First-principles data

Al₃B₃N₃P₂Sb in P31m, No. 157, (0001) plane strained biaxially by +1.5% by HSE06 => strain normal to the (0001) plane -0.400 %
AsS₃Tl₃ in R3m, No. 160, (0001) plane strained biaxially by +1.6% by PBEsol => strain normal to the (0001) plane -1.816 %